First-principles data

MnCo$_2$H$_3$ [Immm, #71]; r2SCAN meta-GGA; magnetic moment 0.00 μB per formula unit